Computed values

YbFe<sub>2</sub>Ge<sub>2</sub> [I4/mmm, #139]
functional: r²SCAN
sizes of spin moments (with spin-orbit coupling, Fe): 2.75 μB
net spin moment (with spin-orbit coupling): 5.18 μB per formula unit

Fe<sub>2</sub>Rh<sub>2</sub>Pt<sub>5</sub> [Fmmm, #69]
functional: r²SCAN
sizes of spin moments (with spin-orbit coupling, Fe): 3.45 μB
sizes of spin moments (with spin-orbit coupling, Rh): 0.55 μB
sizes of spin moments (with spin-orbit coupling, Pt): 0.31 μB
net spin moment (with spin-orbit coupling): 9.23 μB per formula unit

lanthanum monotelluride (LaTe) [P6<sub>3</sub>/mmc, #194]
functional: r2SCAN+rVV10
sizes of spin moments (with spin-orbit coupling, La): 0.20 μB

GaCr<sub>4</sub>Te<sub>8</sub> [F-43m, #216]
functional: r2SCAN+rVV10
sizes of spin moments (with spin-orbit coupling, Cr): 3.10 μB
sizes of spin moments (with spin-orbit coupling, Te): 0.16 μB
net spin moment (with spin-orbit coupling): 11.36 μB per formula unit